Formula; Space group; Case; Method; Remark; Result
ZnCdGa4O8; C2/m; [001], [010] shear strain component = +3.6%; B3LYP; -; calculated energy gap 3.01 eV
Rh5Ge; C2/m; (001) biaxial strain, ε = -1.5%; MACE-MPA-0 (machine-learned potential); -; V/N 13.8 Å³ per atom
CdSiF6; R-3; -; PBEsol; -; B0 22 GPa
Bi2MgTe4; R-3m; holes; r²SCAN with spin–orbit coupling; The undoped crystal's own electrons and holes change the coefficient by 10 μV/K or more up to 10¹⁸ per cm³ at 300 K, up to 10¹⁹ at 600 K and up to 10²⁰ at 900 K, and the second set's often at heavier doping and lower temperature too. Those values, of which some even have their sign reversed, hang on the gap, and on giving electrons and holes the same relaxation time. r2SCAN usually makes a gap too narrow. HSE06 gives these bands a gap of 0.16 eV; maximum power factor divided by relaxation time at 300 K with a Seebeck coefficient magnitude of at least 100 μV/K 2.7 ×10¹⁰ W/(m K² s)
HfN deposited on Ge (111); -; -; r²SCAN with HSE06 band edges; this method failed a lab check: a barrier's change between two nitrides or other such compounds on Si or Ge; "ΦBn 0.332 eV; ΦBp 0.320 eV"
Mo–Ta–Ti glass (52 at.% Mo, 26 at.% Ta and 22 at.% Ti); -; -; r2SCAN; "a learned potential made the glass; some cells are partly ordered"; mass per unit volume 10.6 g/cm³
LaIrGeN(100) surface; P4/nmm; film thickness 12.1 Å; r2SCAN; -; surface energy per unit area 1.35 J m-2
VRh4Al5; P4/mmm; -; r2SCAN; -; "average atomic basin volume of vanadium from Bader analysis 14.5 Å3; average atomic basin volume of rhodium from Bader analysis 21.9 Å3; average atomic basin volume of aluminum from Bader analysis 6.6 Å3"
Y2Mo3O12 (yttrium molybdate); Pba2; fluorine-on-oxygen substitution (FO), growth environment most conducive to this defect, lattice site 4c (0.18, 0.37, 0.64); r²SCAN with HSE06 band edges; -; "energy of formation for net charge +1 with the electron chemical potential at the VBM -2.06 eV; energy of formation for net charge 0 with the electron chemical potential at the VBM 2.10 eV; energy of formation for net charge -1 with the electron chemical potential at the VBM 7.61 eV"
RbMgCrBr6(11-20) surface; P312; film thickness 6.6 Å; PBEsol; -; conduction band minimum below the vacuum level 5.56 eV
9R-barium ruthenium trioxide; R-3m; -; optB88-vdW; -; formation enthalpy -2.10 eV/atom
Mn2CoSn3; Cmmm; -; r2SCAN; -; G-modulus 47 GPa
Pr21Fe8C12Bi7; Fm-3m; -; r2SCAN; -; "bismuth 6s occupation number per atom 1.6; centre of gravity of the occupied Bi 6s states with respect to the Fermi energy -10.88 eV; bismuth 6p occupation number per atom 3.8; centre of gravity of the occupied Bi 6p states with respect to the Fermi energy -2.36 eV"
Sc2InN; R-3m; -; GAM; -; calculated energy gap 0.00 eV
WTeS/MgPSe3 van der Waals heterostructure; -; -; r²SCAN+rVV10 with HSE06 band edges; this method failed a lab check: barrier for holes; ΔEv (MgPSe3 relative to WTeS) -0.576 eV
MgAg6Au5; C2/m; -; r2SCAN; -; "reflectance (λ = 450 nm) 52 %; reflectance (λ = 550 nm) 87 %; reflectance (λ = 633 nm) 91 %; reflectance (λ = 650 nm) 91 %"
C6H14Cl2MnN2O4; P2_1; -; HSE06; -; calculated energy gap 5.12 eV
Ba2Rh; Fm-3m; lattice fixed to that of Sr2Rh; optB88-vdW; -; lowest optical phonon frequency at Γ (imaginary shown as negative) 104.6 cm^-1
Ba2AlTaO6 (barium aluminum tantalate); Fm-3m; -; HSE06+BSE; -; "binding energy of the first direct exciton 0.763 eV; 589 nm refractive index with excitonic contributions included 2.246"
Bi2PdO4; P4/ncc; -; r2SCAN; without LO-TO splitting; ω_max(Γ) 584 cm^-1
TlAcO3; P21/m; -; r2SCAN; -; "b-axis electron effective mass 0.40 m_0; electron mass in a direction 5° away from the perpendicular to the b–c plane 0.45 m_0; electron effective mass at 5° from the c axis 0.48 m_0"
Zr3Te4; P6_3/m; -; r²SCAN+rVV10; -; V/N 30.0 Å³ per atom
Sr3Cu2Fe2O5S2; I4/mmm; -; r2SCAN; -; "electric field gradient (EFG) Vzz at copper nuclei 0.169 ×10²¹ V/m²; quadrupole asymmetry parameter for copper 0.01; magnitude of the Cu quadrupole coupling constant 0.898 MHz; highest NQR transition frequency for Cu 0.449 MHz; electric field gradient (EFG) Vzz at iron nuclei 5.83 ×10²¹ V/m²; quadrupole asymmetry parameter for iron 0.00"
Ti3Ru4Al; I4/mmm; -; r2SCAN; -; B0 229 GPa